When Bi on Zn's site in Bi2ZnZrO6 in R3 (in the growth that favours it most) is calculated with r2SCAN with HSE06 band edges (remark: further charges may be stable), the ΔHf (EF = E_VBM + Eg/2) is 0.15 eV.

When a Sn interstitial in SnPO3F in P2_1/c (in the growth that favours it most) is calculated with r2SCAN+rVV10 with HSE06 band edges, the ΔHf (EF = E_VBM + Eg/2) is 2.64 eV.

We ran r2SCAN with HSE06 band edges on Be replacing Al in rhombohedral AlF3 (in the growth that favours it most) (remark: further charges may be stable) and found that its ΔHf (EF = E_VBM + Eg/2) is 0.09 eV.

We ran r2SCAN with HSE06 band edges on a Sc vacancy in BaPdSc2Se4 in Cmcm (in the growth that favours it most) (remark: further charges may be stable) and found that its ΔHf (EF = E_VBM + Eg/2) is -0.11 eV.

We ran r2SCAN with HSE06 band edges on a Mg vacancy in Sr2MgTeO6 in C2/m (in the growth that favours it most) and found that its ΔHf (EF = E_VBM + Eg/2) is 1.26 eV.

We ran r2SCAN with HSE06 band edges on Tm replacing Ag in Ag2Ga2TeS3 in C2 (in the growth that favours it most) (remark: further charges may be stable) and found that its ΔHf (EF = E_VBM + Eg/2) is 1.66 eV.

We ran r2SCAN with HSE06 band edges on Si replacing P in BaAu2P4 in Fddd (in the growth that favours it most) and found that its ΔHf (EF = E_VBM + Eg/2) is 1.10 eV.

We ran r2SCAN with HSE06 band edges on Si on the Li site in Rb2Li2SiO4 in P-1 (site 2i at 0.43 0.19 0.44, in the growth that favours it most) (remark: further charges may be stable) and found that its ΔHf (EF = E_VBM + Eg/2) is 2.04 eV.

We ran r2SCAN with HSE06 band edges on Te replacing Sb in BaSbO(BO3) in Pnma (in the growth that favours it most) and found that its ΔHf (EF = E_VBM + Eg/2) is 1.30 eV.

When N replacing As in Ba3Si2As4 in C2/c (site 8f at 0.25 0.2 0.29, in the growth that favours it most) is calculated with r2SCAN+rVV10 with HSE06 band edges, the ΔHf (EF = E_VBM + Eg/2) is 1.90 eV.

We ran r2SCAN+rVV10 with HSE06 band edges on Fe replacing Sn in MgZnSn2As4 in I-4 (site 2b at 0 0 0.5, in the growth that favours it most) and found that its ΔHf (EF = E_VBM + Eg/2) is 1.51 eV.

When Fe replacing Ta in BaTa2O6 in P-31m (in the growth that favours it most) is calculated with r2SCAN with HSE06 band edges, the ΔHf (EF = E_VBM + Eg/2) is 0.77 eV.

When vanadium replacing Ni in O1-NiO2 (in equilibrium with the phases into which the crystal would decompose) is calculated with r2SCAN+rVV10 with HSE06 band edges (remark: further charges may be stable), the ΔHf (EF = E_VBM + Eg/2) is 1.46 eV.

When Na on the Sm site in NaSmSe2 in R-3m (in the growth that favours it most) is calculated with r2SCAN+rVV10 with HSE06 band edges (remark: further charges may be stable), the ΔHf (EF = E_VBM + Eg/2) is 0.02 eV.

We ran r2SCAN+rVV10 with HSE06 band edges on a Rb vacancy in Rb2(OH)Br in P2_1/m (site 2e at 0.21 0.25 0.38, in the growth that favours it most) (remark: further charges may be stable) and found that its ΔHf (EF = E_VBM + Eg/2) is 1.10 eV.

We ran r2SCAN with HSE06 band edges on Al on Mg's site in Mg2VN3 in Cmc21 (in the growth that favours it most) and found that its ΔHf (EF = E_VBM + Eg/2) is -0.08 eV.